Task: estimate the r2SCAN+rVV10 result for CsHgScSe3 [Cmcm, orthorhombic].
Answer: volume of the conventional unit cell (Z = 4) 697.4 Å³